{"compound": "triclinic ZnIn2TeSe3", "space_group": "P1", "system": "point defect H_i, in the growth regime where the defect forms most readily", "method": "r2SCAN+rVV10 with HSE06 band edges", "formation energy at the VBM for charge state +1 [eV]": 0.58, "formation energy at the VBM for charge state -1 [eV]": 3.17}